First-principles data

With r2SCAN+rVV10, we obtain for MnIn₂Zr₂Se₆ [C2/m] an energy above hull of 49 meV/atom, a cohesive energy of 4.45 eV/atom and a density of 5.41 g/cm³. With r²SCAN, we obtain for SrPtTeO6 [P312] an energy above hull of 0.0 meV/atom, a cohesive energy of 4.55 eV/atom, a density of 6.56 g/cm³ and a formation energy with spin-orbit coupling of -1.576 eV/atom.